{"compound": "KAuO2", "space_group": "Pmmm", "system": "electrons", "method": "r²SCAN with spin–orbit coupling", "Seebeck coefficient at 900 K (doping 1e+18 per cm³) [μV/K]": -738, "Seebeck coefficient at 900 K (doping 1e+19 per cm³) [μV/K]": -541, "Seebeck coefficient at 900 K (doping 1e+20 per cm³) [μV/K]": -345, "Seebeck coefficient at 900 K (doping 1e+21 per cm³) [μV/K]": -172}
{"compound": "Na₃SnSi₃O₉F", "space_group": "C2/m, No. 12", "system": "electrons in the conduction band", "method": "r²SCAN with spin–orbit coupling", "Seebeck coefficient at 900 K (doping 1e+18 per cm³) [μV/K]": -555, "Seebeck coefficient at 900 K (doping 1e+19 per cm³) [μV/K]": -358, "Seebeck coefficient at 900 K (doping 1e+20 per cm³) [μV/K]": -173}
{"compound": "YCuPb", "space_group": "P6₃mc, No. 186", "system": "hole-type charge carriers", "method": "HSE06 with spin–orbit coupling", "Seebeck coefficient at 900 K (doping 1e+18 per cm³) [μV/K]": -34, "Seebeck coefficient at 900 K (doping 1e+19 per cm³) [μV/K]": -34, "Seebeck coefficient at 900 K (doping 1e+20 per cm³) [μV/K]": -32, "Seebeck coefficient at 900 K (doping 1e+21 per cm³) [μV/K]": 16}
{"compound": "β-CdUO₄", "system": "electrons in the conduction band", "method": "r²SCAN with spin–orbit coupling", "remark": "The electrons are so heavy that they may hop rather than move in bands, which the calculation assumes", "Seebeck coefficient at 900 K (doping 1e+18 per cm³) [μV/K]": -843, "Seebeck coefficient at 900 K (doping 1e+19 per cm³) [μV/K]": -646, "Seebeck coefficient at 900 K (doping 1e+20 per cm³) [μV/K]": -447, "Seebeck coefficient at 900 K (doping 1e+21 per cm³) [μV/K]": -246}
{"compound": "SrZnSi", "space_group": "P6₃/mmc, No. 194", "system": "electrons in the conduction band", "method": "HSE06 with spin–orbit coupling", "Seebeck coefficient at 900 K (doping 1e+20 per cm³) [μV/K]": -11, "Seebeck coefficient at 900 K (doping 1e+21 per cm³) [μV/K]": -64}
{"compound": "Pd5GaAs", "space_group": "P4/mmm", "system": "electrons", "method": "r²SCAN with spin–orbit coupling", "remark": "The undoped crystal's own electrons and holes change the coefficient by 10 μV/K or more up to 10²¹ per cm³ at 300 K, up to 10²¹ at 600 K and up to 10²¹ at 900 K, and the second set's often at heavier doping and lower temperature too. Those values, of which some even have their sign reversed, hang on the overlap, and on giving electrons and holes the same relaxation time. r2SCAN can close a real gap", "Seebeck coefficient at 900 K (doping 1e+18 per cm³) [μV/K]": 9, "Seebeck coefficient at 900 K (doping 1e+19 per cm³) [μV/K]": 9, "Seebeck coefficient at 900 K (doping 1e+20 per cm³) [μV/K]": 8, "Seebeck coefficient at 900 K (doping 1e+21 per cm³) [μV/K]": -3}
{"compound": "kesterite-type Cu₂ZnSiSe₄", "system": "electrons in the conduction band", "method": "r²SCAN with spin–orbit coupling", "Seebeck coefficient at 900 K (doping 1e+18 per cm³) [μV/K]": -405, "Seebeck coefficient at 900 K (doping 1e+19 per cm³) [μV/K]": -222, "Seebeck coefficient at 900 K (doping 1e+20 per cm³) [μV/K]": -121}
{"compound": "SrTaSbO₆", "space_group": "P3̄1c, No. 163", "system": "electrons in the conduction band", "method": "r²SCAN with spin–orbit coupling", "Seebeck coefficient at 900 K (doping 1e+18 per cm³) [μV/K]": -671, "Seebeck coefficient at 900 K (doping 1e+19 per cm³) [μV/K]": -473, "Seebeck coefficient at 900 K (doping 1e+20 per cm³) [μV/K]": -274, "Seebeck coefficient at 900 K (doping 1e+21 per cm³) [μV/K]": -85}
{"compound": "Ba2SnSe2S2", "space_group": "P21/m", "system": "holes", "method": "r²SCAN with spin–orbit coupling", "Seebeck coefficient at 900 K (doping 1e+18 per cm³) [μV/K]": 640, "Seebeck coefficient at 900 K (doping 1e+19 per cm³) [μV/K]": 442, "Seebeck coefficient at 900 K (doping 1e+20 per cm³) [μV/K]": 248, "Seebeck coefficient at 900 K (doping 1e+21 per cm³) [μV/K]": 84}
{"compound": "Sr₃Ga₃SbSi₂O₁₄", "space_group": "P321, No. 150", "system": "electrons in the conduction band", "method": "HSE06 with spin–orbit coupling", "Seebeck coefficient at 900 K (doping 1e+18 per cm³) [μV/K]": -530, "Seebeck coefficient at 900 K (doping 1e+19 per cm³) [μV/K]": -334, "Seebeck coefficient at 900 K (doping 1e+20 per cm³) [μV/K]": -153}
{"compound": "rock-salt RbH", "space_group": "Fm-3m", "system": "electrons", "method": "HSE06 with spin–orbit coupling", "Seebeck coefficient at 900 K (doping 1e+18 per cm³) [μV/K]": -664, "Seebeck coefficient at 900 K (doping 1e+19 per cm³) [μV/K]": -466, "Seebeck coefficient at 900 K (doping 1e+20 per cm³) [μV/K]": -272, "Seebeck coefficient at 900 K (doping 1e+21 per cm³) [μV/K]": -106}
{"compound": "BaBi2O4", "space_group": "R-3m", "system": "electrons", "method": "r²SCAN with spin–orbit coupling", "Seebeck coefficient at 900 K (doping 1e+18 per cm³) [μV/K]": -804, "Seebeck coefficient at 900 K (doping 1e+19 per cm³) [μV/K]": -606, "Seebeck coefficient at 900 K (doping 1e+20 per cm³) [μV/K]": -408, "Seebeck coefficient at 900 K (doping 1e+21 per cm³) [μV/K]": -207}
{"compound": "TaO(PO₄)", "space_group": "Pnma, No. 62", "system": "electrons in the conduction band", "method": "r²SCAN with spin–orbit coupling", "Seebeck coefficient at 900 K (doping 1e+18 per cm³) [μV/K]": -732, "Seebeck coefficient at 900 K (doping 1e+19 per cm³) [μV/K]": -534, "Seebeck coefficient at 900 K (doping 1e+20 per cm³) [μV/K]": -334, "Seebeck coefficient at 900 K (doping 1e+21 per cm³) [μV/K]": -128}
{"compound": "HfPdSi", "space_group": "Pnma, No. 62", "system": "electrons in the conduction band", "method": "HSE06 with spin–orbit coupling", "Seebeck coefficient at 900 K (doping 1e+18 per cm³) [μV/K]": -7, "Seebeck coefficient at 900 K (doping 1e+19 per cm³) [μV/K]": -8, "Seebeck coefficient at 900 K (doping 1e+20 per cm³) [μV/K]": -22, "Seebeck coefficient at 900 K (doping 1e+21 per cm³) [μV/K]": -66}
{"compound": "CaWON₂", "space_group": "P1, No. 1", "system": "hole-type charge carriers", "method": "HSE06 with spin–orbit coupling", "Seebeck coefficient at 900 K (doping 1e+18 per cm³) [μV/K]": 705, "Seebeck coefficient at 900 K (doping 1e+19 per cm³) [μV/K]": 506, "Seebeck coefficient at 900 K (doping 1e+20 per cm³) [μV/K]": 309, "Seebeck coefficient at 900 K (doping 1e+21 per cm³) [μV/K]": 117}
{"compound": "Mg₂CdSeS₂", "space_group": "Cmc2₁, No. 36", "system": "electrons in the conduction band", "method": "HSE06 with spin–orbit coupling", "Seebeck coefficient at 900 K (doping 1e+18 per cm³) [μV/K]": -453, "Seebeck coefficient at 900 K (doping 1e+19 per cm³) [μV/K]": -260, "Seebeck coefficient at 900 K (doping 1e+20 per cm³) [μV/K]": -99}
{"compound": "ordered Mg₀.₅Zn₀.₅Te", "space_group": "P3m1, No. 156", "system": "hole-type charge carriers", "method": "HSE06 with spin–orbit coupling", "Seebeck coefficient at 900 K (doping 1e+18 per cm³) [μV/K]": 637, "Seebeck coefficient at 900 K (doping 1e+19 per cm³) [μV/K]": 440, "Seebeck coefficient at 900 K (doping 1e+20 per cm³) [μV/K]": 252, "Seebeck coefficient at 900 K (doping 1e+21 per cm³) [μV/K]": 93}
{"compound": "3R-MoSeS", "space_group": "R3m", "system": "electrons", "method": "r²SCAN with spin–orbit coupling", "remark": "The undoped crystal's own electrons and holes change the coefficient by 10 μV/K or more up to 10¹⁸ per cm³ at 900 K, and the second set's often at heavier doping and lower temperature too. Those values hang on the gap, and on giving electrons and holes the same relaxation time. r2SCAN usually makes a gap too narrow. HSE06 gives these bands a gap of 1.33 eV", "Seebeck coefficient at 900 K (doping 1e+18 per cm³) [μV/K]": -459, "Seebeck coefficient at 900 K (doping 1e+19 per cm³) [μV/K]": -578, "Seebeck coefficient at 900 K (doping 1e+20 per cm³) [μV/K]": -387, "Seebeck coefficient at 900 K (doping 1e+21 per cm³) [μV/K]": -197}
{"compound": "LaSe₂", "space_group": "P4/nmm, No. 129", "system": "hole-type charge carriers", "method": "r²SCAN with spin–orbit coupling", "remark": "The undoped crystal's own electrons and holes change the coefficient by 10 μV/K or more up to 10²⁰ per cm³ at 300 K, up to 10²¹ at 600 K and up to 10²¹ at 900 K, and the second set's often at heavier doping and lower temperature too. Those values hang on the overlap, and on giving electrons and holes the same relaxation time. r2SCAN can close a real gap", "Seebeck coefficient at 900 K (doping 1e+20 per cm³) [μV/K]": 2}
{"compound": "Zn3InAlSe6", "space_group": "R3", "system": "electrons", "method": "HSE06 with spin–orbit coupling", "Seebeck coefficient at 900 K (doping 1e+18 per cm³) [μV/K]": -423, "Seebeck coefficient at 900 K (doping 1e+19 per cm³) [μV/K]": -232, "Seebeck coefficient at 900 K (doping 1e+20 per cm³) [μV/K]": -88}
{"compound": "kawazulite (Bi₂Te₂Se)", "system": "hole-type charge carriers", "method": "HSE06 with spin–orbit coupling", "Seebeck coefficient at 900 K (doping 1e+19 per cm³) [μV/K]": 67, "Seebeck coefficient at 900 K (doping 1e+20 per cm³) [μV/K]": 237, "Seebeck coefficient at 900 K (doping 1e+21 per cm³) [μV/K]": 110}
{"compound": "Na₃AlAs₂", "space_group": "Ibam, No. 72", "system": "electrons in the conduction band", "method": "HSE06 with spin–orbit coupling", "Seebeck coefficient at 900 K (doping 1e+18 per cm³) [μV/K]": -474, "Seebeck coefficient at 900 K (doping 1e+19 per cm³) [μV/K]": -290, "Seebeck coefficient at 900 K (doping 1e+20 per cm³) [μV/K]": -168}
{"compound": "BiRuTe", "space_group": "P2₁/c, No. 14", "system": "electrons in the conduction band", "method": "r²SCAN with spin–orbit coupling", "remark": "The undoped crystal's own electrons and holes change the coefficient by 10 μV/K or more up to 10¹⁹ per cm³ at 600 K and up to 10²⁰ at 900 K, and the second set's often at heavier doping and lower temperature too. Those values hang on the gap, and on giving electrons and holes the same relaxation time. r2SCAN usually makes a gap too narrow. HSE06 gives these bands a gap of 0.76 eV", "Seebeck coefficient at 900 K (doping 1e+18 per cm³) [μV/K]": -72, "Seebeck coefficient at 900 K (doping 1e+19 per cm³) [μV/K]": -149, "Seebeck coefficient at 900 K (doping 1e+20 per cm³) [μV/K]": -287, "Seebeck coefficient at 900 K (doping 1e+21 per cm³) [μV/K]": -150}
{"compound": "Li8SnO6", "space_group": "R-3", "system": "holes", "method": "r²SCAN with spin–orbit coupling", "Seebeck coefficient at 900 K (doping 1e+18 per cm³) [μV/K]": 899, "Seebeck coefficient at 900 K (doping 1e+19 per cm³) [μV/K]": 701, "Seebeck coefficient at 900 K (doping 1e+20 per cm³) [μV/K]": 503, "Seebeck coefficient at 900 K (doping 1e+21 per cm³) [μV/K]": 305}